With r²SCAN, we obtain for NaMnSe2 [Pm, No. 6] a magnetic moment of 0.0 μB per atom. With r2SCAN+rVV10, we obtain for Tl2Cu8S7 [I-4m2] a magnetic moment of 0.0 μB per atom. Calculations on BiCrF6 [R-3, No. 148] with r2SCAN+U yield a theoretical least direct gap of 3.54 eV. With DD-r2SCANH with spin-orbit coupling, we obtain for LiNbO3-type ZnTiO3 [R3c] a theoretical band gap of 5.0 eV. In the lab, ZnTiO3 (R-3) shows a band gap of 3.06 eV. Calculations on ZrTaB4 [P6/mmm, No. 191] with r²SCAN yield a density of 9.05 g/cm³, a cohesive energy of 7.29 eV/atom and a states at Fermi level of 0.21 per eV per atom. Calculations on KBF2(OH)2 [P2_12_12_1, No. 19] with PBE0 yield a band gap by PBE0 of 8.85 eV. Calculations on Al2GaN3 [Immm, No. 71] with r²SCAN yield a lowest optical phonon at the zone centre (negative if imaginary) of 204.2 cm⁻¹. With PBE+D3(BJ), we obtain for phosphorus at the selenium position in hafnium diselenide [P-3m1, No. 164] (under -1.5% of biaxial strain in the (0001) plane, 1 in 18) a lattice constant a of 3.660 Å, a lattice constant c of 6.077 Å, a mean distance from the doped site to its 3 nearest neighbours of 2.523 Å and a change in volume per atom of -0.603 %. With r2SCAN with spin-orbit coupling, we obtain for Na5Bi2H [C2/m, No. 12] an inversion energy by r2SCAN (negative if inverted) of -0.33 eV. With VASP (HSE06 on PBE+U geometries), we obtain for the Ba–O center in Al1Ga34In1N36 a level above the valence edge of 0.8991 eV, a luminescence energy of 1.84 eV and a radiative electron capture coefficient of 0.873 10⁻¹³ cm³/s. With HSE06+D3, we obtain for BiSF [R3m, No. 160] a theoretical band gap of 2.2 eV. With r2SCAN+rVV10, we obtain for CsLuS2 [R-3m, No. 166] a density of 5.66 g/cm³, an energy above competing phases of -85 meV/atom and a cohesive energy of 5.00 eV/atom. With GGA-PBEsol, we obtain for PdIn2Te3 [R-3m] a volume of 27 Å³ per atom. With r2SCAN+rVV10, we obtain for Ga2SO2(SO4)2F2 [P1, No. 1] a shear modulus of 19.9 GPa and a Young's modulus of 50.1 GPa. With GGA-PBE, we obtain for TiCrRh2 [Fm-3m, No. 225] a formation energy of -0.4 eV per atom. Calculations on Eu2SnCl6 [P-3m1, No. 164] with r2SCAN+rVV10 yield a theoretical least direct gap of 0.68 eV. With PBEsol, from the optical spectrum, we obtain for Ni4Zn3Ge5 [P-43m] (wavelength: 633, thickness: 10) a plasma energy of the free electrons of 6.56 eV. Calculations on GaAl2SbAs2 [I-4m2, No. 119] with GGA-PBE yield a hole mass (harmonic mean over directions) of 0.131 m_e. Calculations on TiGeSi(001) [C2/c, No. 15] (6.5 Å film) with PET-OMAD-S (machine-learned potential) yield a surface energy of 1.8 J/m². With HSEsol, we obtain for Li4GeSe4 [I222, No. 23] a volume of 22 Å³ per atom. With r²SCAN, we obtain for LiMnCrF6 [P4_2nm, No. 102] a density of 3.70 g/cm³, an energy above competing phases of 8 meV/atom and a cohesive energy of 4.58 eV/atom. In experiments on LiMnCrF6 (trigonal, P321), the density is 3.698 g/cm³ (X-ray density). Calculations on NbRuPtTi [P4mm, No. 99] with GGA-PBEsol yield a density of 11.90 g/cm³, a mean distance to the nearest neighbour of 2.640 Å, a lattice constant a of 2.923 Å, a lattice constant c of 7.134 Å and a mean distance from the Ti site to its 12 nearest neighbours of 2.723 Å. With r²SCAN, we obtain for MnRhAl2 [P4/mmm, No. 123] a density of 6.56 g/cm³, an energy above competing phases of 35 meV/atom, a cohesive energy of 4.67 eV/atom and a states at Fermi level of 0.32 per eV per atom. Calculations on Al4SbAs3 [P-43m] with GGA-PBEsol yield a Vickers hardness (empirical estimate) of 5.440 GPa, a longitudinal speed of sound in a polycrystal of 5.449 km/s, a transverse speed of sound in a polycrystal of 3.055 km/s and an elastic Debye temperature of 348.8 K. With r2SCAN+U, we obtain for Li7CuFe2O10 [P-1, No. 2] a density of 3.84 g/cm³ and an energy above competing phases of -2 meV/atom. Calculations on ScIr4In4 [R-3m, No. 166] with r²SCAN yield a density of 12.93 g/cm³ and a states at Fermi level of 0.502 per eV per atom. With r²SCAN, we obtain for Ta3Si [Pm-3n, No. 223] (on the lattice of V3Si) a theoretical band gap of 0.0 eV. When unstrained Ta3Si (A15, Pm-3n) is measured, the band gap is 0 eV (a metal, no gap). With r2SCAN, with a core hole, we obtain for Ti2NH2 [P-3m1, No. 164] (element: Ti) a mean Ti 2p3/2 binding energy with a core hole of 454.45 eV and a range of the Ti 2p3/2 binding energies over the sites of 0.00 eV. With HSE, we obtain for cubic aluminum arsenide (-2.25% biaxial strain in the (001) plane, other dimensions held) a theoretical smallest direct gap of 3.277 eV. When unstrained AlAs (F-43m) is measured, the smallest direct gap is 2.9 eV (300 K). Calculations on MgAlSiN3 [Cc, No. 9] with GGA-PBE yield a bulk modulus of 179 GPa. With r2SCAN+rVV10, we obtain for BiZnO2Cl [P4mm, No. 99] a density of 6.45 g/cm³, an energy above competing phases of 46 meV/atom and a cohesive energy of 3.77 eV/atom. Calculations on ordered SrI0.5Cl1.5 [P3m1, No. 156] with HSE06+D3 yield a magnetic moment of 0.0 μB per atom.